First-principles data

| formula | symmetry | functional | result |
|---|---|---|---|
| trigonal Mg3SeTe2 | #164 | PET-OMat-S (machine-learned potential) | unit cell volume (6 atoms) 148.3 Å³; volume per atom 24.71 Å³ |
| monoclinic Ir3RhCu | #8 | r2SCAN+D3(BJ) | unit cell volume 134.8 Å³; number of formula units Z 2; volume per atom 13.48 Å³ |
| hexagonal HgO | - | PBE+D3(BJ) | cell volume V 101.6 Å³; number of formula units Z 3; volume per atom 16.94 Å³ |
| triclinic IrV2S6 | #2 | r2SCAN+rVV10 | unit cell volume (Z = 2) 330.5 Å³ |